Simulation summary

HfZrCSe (#187) by DFT-r2SCAN → centroid of the occupied Se 4p PDOS (EF = 0) -4.93 eV
La6Ge2AsSe3 (#12) by r2SCAN+rVV10 → centroid of the occupied Ge 4p PDOS (EF = 0) -1.18 eV, per-atom electron population of the occupied As(4s) states 1.5, centroid of the occupied As 4s PDOS (EF = 0) -10.36 eV, per-atom electron population of the occupied As(4p) states 3.8, centroid of the occupied As 4p PDOS (EF = 0) -2.36 eV, per-atom electron population of the occupied Se(4p) states 4.5
UCu2P2 (#164) by DFT-r2SCAN → centroid of the occupied P 3p PDOS (EF = 0) -3.58 eV
K3AgU2S6 (#12) by r2SCAN+rVV10 → centroid of the occupied U 5f PDOS (EF = 0) -1.19 eV, per-atom electron population of the occupied S(3p) states 4.7, centroid of the occupied S 3p PDOS (EF = 0) -3.24 eV